Simulation summary

LaCo4Al (Cmmm) / r2SCAN meta-GGA / μ_0M (r2SCAN) 0.00 T